P2Te2O9 (Cc), O vacancy, site 4a at 0.07 0.09 0.17 by r2SCAN with HSE06 band edges => zero-phonon energy for electron capture at a centre of charge +1 2.73 eV, lattice relaxation energy for electron capture by the +1 charge state 2.19 eV, mean phonon energy ħω for electron capture at q = +1 32 meV, lower bound on the Huang–Rhys factor S for electron capture in charge state +1 68.8, classical barrier for nonradiative electron capture in the +1 charge state 0.03 eV
zinc blende ZnS, Si replacing S by DD-RSH-CAM => zero-phonon line for hole capture in charge state -1 2.36 eV, Franck-Condon shift d_FC for capture of a hole by a center of charge -1 0.50 eV, mean phonon energy ħω for hole capture at q = -1 25 meV, Huang–Rhys factor (lower bound) for hole capture in the -1 charge state 20.1, classical barrier for nonradiative hole capture in charge state -1 1.73 eV, peak emission energy E_em for hole capture at charge -1 (if radiative) 1.86 eV
BaNbSbO6 (P-31c), Ti replacing Nb by r2SCAN with HSE06 band edges => zero-phonon energy for electron capture at a centre of charge 0 2.55 eV, lattice relaxation energy for electron capture by the 0 charge state 1.53 eV, mean phonon energy ħω for electron capture at q = 0 61 meV, lower bound on the Huang–Rhys factor S for electron capture in charge state 0 25.2, classical barrier for nonradiative electron capture in the 0 charge state 0.17 eV, luminescence band maximum for radiative capture of an electron by the defect with charge 0 1.01 eV
Ba13Sn8Si6As22 (I-42m), As on Si's site, site 4d at 0 0.5 0.25 by r2SCAN+rVV10 with HSE06 band edges => zero-phonon line for hole capture in charge state 0 0.90 eV, Franck-Condon shift d_FC for capture of a hole by a center of charge 0 0.17 eV, mean phonon energy ħω for hole capture at q = 0 19 meV, Huang–Rhys factor (lower bound) for hole capture in the 0 charge state 9.1, classical barrier for nonradiative hole capture in charge state 0 0.76 eV, peak emission energy E_em for hole capture at charge 0 (if radiative) 0.72 eV